Task: estimate the DFT (r2SCAN) result for Ir2AlBa4O10 [Cmc2_1].
Answer: conduction-band density-of-states effective mass 8.3 mₑ, N_C (300 K) 6e+20 cm^-3, gap to the next-higher conduction band in the same spin channel 0.00 eV, effective mass (holes) 3.4 mₑ, hole DOS effective mass 3.3 mₑ and effective valence band density of states (300 K) 1.5e+20 cm^-3

Q: What does DFT (r2SCAN) give for Sn2CaO4 [Imma]?
A: The conduction-band density-of-states effective mass is 0.61 mₑ, the N_C (300 K) is 1.2e+19 cm^-3, the energy separation between the two lowest conduction bands is 0.91 eV, the effective mass (holes) is 0.88 mₑ, the hole DOS effective mass is 1.5 mₑ and the effective valence band density of states (300 K) is 4.6e+19 cm^-3.

Q: What does r²SCAN+rVV10 give for C14H13N5O2S [P-1]?
A: The conduction-band density-of-states effective mass is 7.9 mₑ, the N_C (300 K) is 5.6e+20 cm^-3, the energy separation between the two lowest conduction bands is 0.08 eV, the effective mass (holes) is 42 mₑ, the hole DOS effective mass is 16 mₑ and the effective valence band density of states (300 K) is 1.6e+21 cm^-3.

Q: What does r²SCAN+rVV10 give for (NH4)2CuCl4·2H2O [P42/mnm]?
A: The conduction-band density-of-states effective mass is 13 mₑ, the N_C (300 K) is 1.1e+21 cm^-3, the gap to the next-higher conduction band in the same spin channel is 0.00 eV, the separation between the spin-up and spin-down conduction band minima is 3.61 eV, the effective mass (holes) is 5.6 mₑ and the hole DOS effective mass is 5.0 mₑ.

Task: estimate the DFT (r2SCAN) result for Na5PS4Cl2 [Amm2].
Answer: conduction-band density-of-states effective mass 2.1 mₑ, N_C (300 K) 7.4e+19 cm^-3, energy separation between the two lowest conduction bands 1.23 eV, effective mass (holes) 1.8 mₑ, hole DOS effective mass 2.8 mₑ and effective valence band density of states (300 K) 1.2e+20 cm^-3

Task: estimate the DFT (r2SCAN) result for CuB2S4O16 [P-1].
Answer: conduction-band density-of-states effective mass 19 mₑ, N_C (300 K) 2.1e+21 cm^-3, gap to the next-higher conduction band in the same spin channel 4.70 eV, separation between the spin-up and spin-down conduction band minima 4.66 eV, effective mass (holes) 17 mₑ and hole DOS effective mass 8.9 mₑ

Q: What does DFT (r2SCAN) give for AuYO3 [Pbcm]?
A: The conduction-band density-of-states effective mass is 7.9 mₑ, the N_C (300 K) is 5.6e+20 cm^-3, the energy separation between the two lowest conduction bands is 0.00 eV, the effective mass (holes) is 1.8 mₑ, the hole DOS effective mass is 3.9 mₑ and the effective valence band density of states (300 K) is 1.9e+20 cm^-3.

Q: What does r²SCAN+rVV10 give for PaRb2At6 [Fm-3m]?
A: The conduction-band density-of-states effective mass is 8.3 mₑ, the N_C (300 K) is 6e+20 cm^-3, the gap to the next-higher conduction band in the same spin channel is 0.00 eV, the hole DOS effective mass is 19 mₑ, the effective valence band density of states (300 K) is 2.1e+21 cm^-3 and the ΔE to next VB (same spin) is 1.01 eV.

Q: What does DFT (r2SCAN) give for USc3Li3Se8 [R-3m]?
A: The conduction-band density-of-states effective mass is 3.8 mₑ, the N_C (300 K) is 1.9e+20 cm^-3, the gap to the next-higher conduction band in the same spin channel is 0.29 eV, the effective mass (holes) is 0.91 mₑ, the hole DOS effective mass is 1.5 mₑ and the effective valence band density of states (300 K) is 4.6e+19 cm^-3.

Q: What does r²SCAN+rVV10 give for TlCs3Se3 [C2/m]?
A: The conduction-band density-of-states effective mass is 0.40 mₑ, the N_C (300 K) is 6.3e+18 cm^-3, the energy separation between the two lowest conduction bands is 0.36 eV, the effective mass (holes) is 3.5 mₑ, the hole DOS effective mass is 7.6 mₑ and the effective valence band density of states (300 K) is 5.2e+20 cm^-3.

Q: What does r²SCAN+rVV10 give for InEuBr3 [Cmcm]?
A: The conduction-band density-of-states effective mass is 0.29 mₑ, the N_C (300 K) is 3.9e+18 cm^-3, the gap to the next-higher conduction band in the same spin channel is 0.64 eV, the separation between the spin-up and spin-down conduction band minima is 0.17 eV, the effective mass (holes) is 30 mₑ and the hole DOS effective mass is 25 mₑ.

Task: estimate the DFT (r2SCAN) result for Ni4Zr3Sb2As2 [I-42m].
Answer: conduction-band density-of-states effective mass 0.60 mₑ, N_C (300 K) 1.2e+19 cm^-3, energy separation between the two lowest conduction bands 0.06 eV, effective mass (holes) 1.1 mₑ, hole DOS effective mass 2.0 mₑ and effective valence band density of states (300 K) 7.2e+19 cm^-3

Task: estimate the DFT (r2SCAN) result for CaAl2SiO6 [P1].
Answer: conduction-band density-of-states effective mass 0.45 mₑ, N_C (300 K) 7.7e+18 cm^-3, energy separation between the two lowest conduction bands 1.39 eV, effective mass (holes) 16 mₑ, hole DOS effective mass 13 mₑ and effective valence band density of states (300 K) 1.1e+21 cm^-3

Task: estimate the DFT (r2SCAN) result for Rb4Cd3F10 [I4/mmm].
Answer: conduction-band density-of-states effective mass 0.51 mₑ, N_C (300 K) 9.2e+18 cm^-3, energy separation between the two lowest conduction bands 0.57 eV, effective mass (holes) 1.9 mₑ, hole DOS effective mass 3.7 mₑ and effective valence band density of states (300 K) 1.8e+20 cm^-3

Q: What does DFT (r2SCAN) give for LuHO [F-43m]?
A: The conduction-band density-of-states effective mass is 2.3 mₑ, the N_C (300 K) is 8.8e+19 cm^-3, the energy separation between the two lowest conduction bands is 2.99 eV, the effective mass (holes) is 1.5 mₑ, the hole DOS effective mass is 7.3 mₑ and the effective valence band density of states (300 K) is 5e+20 cm^-3.

Q: What does r²SCAN+U+rVV10 give for MoN2F5 [Immm]?
A: The conduction-band density-of-states effective mass is 5.0 mₑ, the N_C (300 K) is 2.8e+20 cm^-3, the gap to the next-higher conduction band in the same spin channel is 0.68 eV, the effective mass (holes) is 19 mₑ, the hole DOS effective mass is 14 mₑ and the effective valence band density of states (300 K) is 1.3e+21 cm^-3.

Task: estimate the r²SCAN+rVV10 result for C20H24 [R-3].
Answer: conduction-band density-of-states effective mass 3.7 mₑ, N_C (300 K) 1.8e+20 cm^-3, energy separation between the two lowest conduction bands 0.00 eV, effective mass (holes) 3.7 mₑ, hole DOS effective mass 9.9 mₑ and effective valence band density of states (300 K) 7.9e+20 cm^-3

Task: estimate the DFT (r2SCAN) result for HgMg2LiF8 [Cmmm].
Answer: conduction-band density-of-states effective mass 15 mₑ, N_C (300 K) 1.4e+21 cm^-3, gap to the next-higher conduction band in the same spin channel 4.24 eV, effective mass (holes) 1.7 mₑ, hole DOS effective mass 8.8 mₑ and effective valence band density of states (300 K) 6.6e+20 cm^-3

Task: estimate the r²SCAN+U result for β-MnNa2P2O7.
Answer: conduction-band density-of-states effective mass 0.44 mₑ, N_C (300 K) 7.3e+18 cm^-3, gap to the next-higher conduction band in the same spin channel 1.15 eV, separation between the spin-up and spin-down conduction band minima 0.01 eV, hole DOS effective mass 11 mₑ and effective valence band density of states (300 K) 9.4e+20 cm^-3

Task: estimate the DFT (r2SCAN) result for BiAg5F8 [I-4].
Answer: conduction-band density-of-states effective mass 2.6 mₑ, N_C (300 K) 1e+20 cm^-3, energy separation between the two lowest conduction bands 2.87 eV, effective mass (holes) 13 mₑ, hole DOS effective mass 20 mₑ and effective valence band density of states (300 K) 2.2e+21 cm^-3

Q: What does r²SCAN+rVV10 give for Tl4Pm3ErS8 [R-3m]?
A: The conduction-band density-of-states effective mass is 1.3 mₑ, the N_C (300 K) is 3.9e+19 cm^-3, the energy separation between the two lowest conduction bands is 0.10 eV, the effective mass (holes) is 0.36 mₑ, the hole DOS effective mass is 0.38 mₑ and the effective valence band density of states (300 K) is 5.9e+18 cm^-3.

Task: estimate the DFT (r2SCAN) result for Ti2ZrCaO7 [P-1].
Answer: conduction-band density-of-states effective mass 14 mₑ, N_C (300 K) 1.4e+21 cm^-3, energy separation between the two lowest conduction bands 0.00 eV, effective mass (holes) 5.8 mₑ, hole DOS effective mass 5.8 mₑ and effective valence band density of states (300 K) 3.5e+20 cm^-3

Q: What does DFT (r2SCAN) give for NH6CuSe2O6Cl [Pnma]?
A: The conduction-band density-of-states effective mass is 17 mₑ, the N_C (300 K) is 1.8e+21 cm^-3, the gap to the next-higher conduction band in the same spin channel is 0.00 eV, the effective mass (holes) is 3.0 mₑ, the hole DOS effective mass is 6.9 mₑ and the effective valence band density of states (300 K) is 4.6e+20 cm^-3.

Q: What does DFT (r2SCAN) give for TcK6F12 [P-1]?
A: The conduction-band density-of-states effective mass is 20 mₑ, the N_C (300 K) is 2.2e+21 cm^-3, the gap to the next-higher conduction band in the same spin channel is 4.14 eV, the separation between the spin-up and spin-down conduction band minima is 0.52 eV, the hole DOS effective mass is 20 mₑ and the effective valence band density of states (300 K) is 2.2e+21 cm^-3.

Task: estimate the r²SCAN+rVV10 result for C10H12F6FeN4O6S2 [P-1].
Answer: conduction-band density-of-states effective mass 14 mₑ, N_C (300 K) 1.4e+21 cm^-3, gap to the next-higher conduction band in the same spin channel 0.02 eV, separation between the spin-up and spin-down conduction band minima 2.09 eV, hole DOS effective mass 13 mₑ and effective valence band density of states (300 K) 1.2e+21 cm^-3

Q: What does r²SCAN+rVV10 give for Rb3Pb2SnCl9 [P-3m1]?
A: The conduction-band density-of-states effective mass is 0.77 mₑ, the N_C (300 K) is 1.7e+19 cm^-3, the energy separation between the two lowest conduction bands is 0.00 eV, the effective mass (holes) is 0.19 mₑ, the hole DOS effective mass is 0.18 mₑ and the effective valence band density of states (300 K) is 1.9e+18 cm^-3.

Task: estimate the DFT (r2SCAN) result for Mn5MgSe6 [C2/m].
Answer: conduction-band density-of-states effective mass 1.0 mₑ, N_C (300 K) 2.5e+19 cm^-3, gap to the next-higher conduction band in the same spin channel 0.01 eV, effective mass (holes) 0.49 mₑ, hole DOS effective mass 1.0 mₑ and effective valence band density of states (300 K) 2.5e+19 cm^-3

Task: estimate the r²SCAN+rVV10 result for Rb2Y2NpSe6 [C2/m].
Answer: conduction-band density-of-states effective mass 6.8 mₑ, N_C (300 K) 4.5e+20 cm^-3, gap to the next-higher conduction band in the same spin channel 0.00 eV, effective mass (holes) 5.4 mₑ, hole DOS effective mass 7.6 mₑ and effective valence band density of states (300 K) 5.2e+20 cm^-3

Q: What does r²SCAN+rVV10 give for Hg4MgS5 [P3m1]?
A: The conduction-band density-of-states effective mass is 0.060 mₑ, the N_C (300 K) is 3.7e+17 cm^-3, the energy separation between the two lowest conduction bands is 0.51 eV, the effective mass (holes) is 1.1 mₑ, the hole DOS effective mass is 1.4 mₑ and the effective valence band density of states (300 K) is 4.2e+19 cm^-3.

Task: estimate the DFT (r2SCAN) result for Sr2ZnUO6 [P21/c].
Answer: conduction-band density-of-states effective mass 43 mₑ, N_C (300 K) 7.1e+21 cm^-3, energy separation between the two lowest conduction bands 0.00 eV, effective mass (holes) 1.6 mₑ, hole DOS effective mass 5.1 mₑ and effective valence band density of states (300 K) 2.9e+20 cm^-3

Q: What does DFT (r2SCAN) give for Er2S3 [Pnma]?
A: The conduction-band density-of-states effective mass is 0.45 mₑ, the N_C (300 K) is 7.6e+18 cm^-3, the energy separation between the two lowest conduction bands is 0.91 eV, the effective mass (holes) is 0.74 mₑ, the hole DOS effective mass is 0.82 mₑ and the effective valence band density of states (300 K) is 1.8e+19 cm^-3.

Q: What does DFT (r2SCAN) give for InAl2N3 [Cmc21]?
A: The conduction-band density-of-states effective mass is 0.28 mₑ, the N_C (300 K) is 3.7e+18 cm^-3, the energy separation between the two lowest conduction bands is 2.29 eV, the effective mass (holes) is 1.6 mₑ, the hole DOS effective mass is 2.1 mₑ and the effective valence band density of states (300 K) is 7.7e+19 cm^-3.